Crystal, Symmetry, Functional, Result, experiment
K3Bi5Cu2S10, Pnnm, r2SCAN+rVV10, shear modulus 21.8 GPa; Young's modulus 55.3 GPa; Poisson ratio 0.27; density 5.33 g/cm³; hydrostatic bulk modulus 38.6 GPa; universal anisotropy index 0.40, -
Cu2ZnGeTe4, I-4, r2SCAN+rVV10, shear modulus 26.9 GPa; Young's modulus 69.8 GPa; Poisson ratio 0.30; density 6.02 g/cm³; hydrostatic bulk modulus 57.1 GPa; universal anisotropy index 0.72, "Cu2ZnGeTe4 (stannite, I-42m): density = 6.067 g/cm³ (300 K, X-ray)"
BeWN2, P63mc, r2SCAN+rVV10, shear modulus 197 GPa; Young's modulus 488 GPa, -
D019 MoRh3, -, r2SCAN, shear modulus 142 GPa; Young's modulus 367 GPa; Poisson ratio 0.29; density 12 g/cm³; hydrostatic bulk modulus 296 GPa; universal anisotropy index 0.08, -
Ti6In2N, P-3m1, r2SCAN, shear modulus 65.3 GPa; Young's modulus 166 GPa; Poisson ratio 0.27; density 6.00 g/cm³; hydrostatic bulk modulus 119 GPa; universal anisotropy index 0.32, -
YPt2B, P6222, r2SCAN, shear modulus 54.8 GPa; Young's modulus 149 GPa; Poisson ratio 0.36; density 12.5 g/cm³; hydrostatic bulk modulus 171 GPa; universal anisotropy index 0.06, -
Rb3MnO3, P21/c, r2SCAN+U, shear modulus 16 GPa; Young's modulus 43 GPa, -
monoclinic TlGaSe2, C2/c, r2SCAN+rVV10, shear modulus 8 GPa; Young's modulus 22 GPa, -
Ca2IrAu3Ga4, P-4m2, r2SCAN, shear modulus 35.0 GPa; Young's modulus 94.0 GPa; Poisson ratio 0.34; density 9.81 g/cm³; hydrostatic bulk modulus 99.0 GPa; universal anisotropy index 0.48, -
ScNi2In2, P-3m1, r2SCAN, shear modulus 54 GPa; Young's modulus 139 GPa, -
Fe4AlGe, C2/m, r2SCAN, shear modulus 71 GPa; Young's modulus 184 GPa, -
BaAu2Te2S6, P-1, r2SCAN+rVV10, shear modulus 5.3 GPa; Young's modulus 13.7 GPa; Poisson ratio 0.28; density 4.84 g/cm³; hydrostatic bulk modulus 6.2 GPa; universal anisotropy index 9.2, -
MgMnTe2, P-4m2, r2SCAN+rVV10, shear modulus 12.5 GPa; Young's modulus 33.9 GPa; Poisson ratio 0.36; density 4.32 g/cm³; hydrostatic bulk modulus 40.5 GPa; universal anisotropy index 0.84, -
CuSeO4, P-1, r2SCAN+U+rVV10, shear modulus 31 GPa; Young's modulus 77 GPa, -
CeHf7O16, P1, r2SCAN, shear modulus 105 GPa; Young's modulus 270 GPa; Poisson ratio 0.29; density 9.92 g/cm³; hydrostatic bulk modulus 211 GPa; universal anisotropy index 0.22, -
Sc3Os3Ge2B, P-6, r2SCAN, shear modulus 116 GPa; Young's modulus 291 GPa, -
Ca2LaMoO6, P-1, r2SCAN+U, shear modulus 56.4 GPa; Young's modulus 147 GPa; Poisson ratio 0.30; density 4.54 g/cm³; hydrostatic bulk modulus 119 GPa; universal anisotropy index 0.27, -
Mn2FeSnO6, P1, r2SCAN+U, shear modulus 72.4 GPa; Young's modulus 192 GPa; Poisson ratio 0.32; density 5.71 g/cm³; hydrostatic bulk modulus 177 GPa; universal anisotropy index 0.26, -
Ni13Pd2, P-1, r2SCAN, shear modulus 65 GPa; Young's modulus 175 GPa, -
Pr4Mn2As5, P-3m1, r2SCAN, shear modulus 47.7 GPa; Young's modulus 118 GPa; Poisson ratio 0.23; density 6.24 g/cm³; hydrostatic bulk modulus 73.0 GPa; universal anisotropy index 0.53, -
MgSc2Te4, Fd-3m, r2SCAN+rVV10, shear modulus 16.3 GPa; Young's modulus 44.0 GPa; Poisson ratio 0.35; density 4.74 g/cm³; hydrostatic bulk modulus 49.0 GPa; universal anisotropy index 0.82, -
GaAlSb2, R3m, r2SCAN+rVV10, shear modulus 33.4 GPa; Young's modulus 83.6 GPa; Poisson ratio 0.25; density 4.90 g/cm³; hydrostatic bulk modulus 56.6 GPa; universal anisotropy index 0.44, -
ZrTc4Ge2, P42/mnm, PBEsol, shear modulus 79 GPa; Young's modulus 212 GPa, -
Hf2BO, R-3m, r2SCAN, shear modulus 114 GPa; Young's modulus 285 GPa, -
Sc3Zn2Al, P4/mmm, r2SCAN, shear modulus 48.1 GPa; Young's modulus 121 GPa; Poisson ratio 0.26; density 4.32 g/cm³; hydrostatic bulk modulus 82.3 GPa; universal anisotropy index 2.8, -
NaMgH3, Pnma, r2SCAN, shear modulus 30.9 GPa; Young's modulus 74.0 GPa; Poisson ratio 0.20; density 1.52 g/cm³; hydrostatic bulk modulus 40.6 GPa; universal anisotropy index 0.14, -
ordered ZnGe0.5Si0.5As2, I-4, r2SCAN+rVV10, shear modulus 46 GPa; Young's modulus 115 GPa, -
ZnGaON, Pmc21, r2SCAN, shear modulus 66.3 GPa; Young's modulus 175 GPa; Poisson ratio 0.32; density 5.86 g/cm³; hydrostatic bulk modulus 160 GPa; universal anisotropy index 0.28, -
Ag3MnPd3O8, C2/m, r2SCAN, shear modulus 24.8 GPa; Young's modulus 68.1 GPa; Poisson ratio 0.37; density 6.73 g/cm³; hydrostatic bulk modulus 66.5 GPa; universal anisotropy index 11, -
Pr2InGe2, P4/mbm, r2SCAN, shear modulus 36.8 GPa; Young's modulus 93.0 GPa; Poisson ratio 0.26; density 7.09 g/cm³; hydrostatic bulk modulus 64.4 GPa; universal anisotropy index 0.65, -
Sr3In2Ge, Cmcm, r2SCAN, shear modulus 23.1 GPa; Young's modulus 56.1 GPa; Poisson ratio 0.22; density 4.64 g/cm³; hydrostatic bulk modulus 32.8 GPa; universal anisotropy index 0.31, -
Ca5Pd2In, I4/mcm, r2SCAN, shear modulus 19.1 GPa; Young's modulus 49.1 GPa; Poisson ratio 0.28; density 3.88 g/cm³; hydrostatic bulk modulus 37.6 GPa; universal anisotropy index 0.78, -